{"compound": "RbScZnBrCl5", "space_group": "P1", "method": "HSE06", "mean nearest-neighbour (NN) distance of chlorine for a coordination number of 2 [Å]": 2.490}